- Rh2Ir7HgSn8Bi2 in R-3m: DFT-r2SCAN net magnetic moment 0.00 μB per formula unit
- RbGdCl4 in P-1: DFT-r2SCAN net magnetic moment 7.00 μB per formula unit
- InAl2N3 in Cmc21: DFT-r2SCAN net magnetic moment 0.00 μB per formula unit
- strontium bismuth telluride Sr5Bi2Te2 in R-3m, No. 166: r²SCAN+rVV10 net magnetic moment 0.00 μB per formula unit
- Ca4V2O7 in Cmce: PBE+U net magnetic moment 0.00 μB per formula unit
- YbBr2 in Pnnm: DFT-r2SCAN net magnetic moment 0.00 μB per formula unit
- NiPO3 in C2/m, No. 12: rev-vdW-DF2 net magnetic moment 0.00 μB per formula unit
- Zr-Fe-Ir compound Zr3FeIr2 in Cmmm, No. 65: DFT-r2SCAN net magnetic moment 1.37 μB per formula unit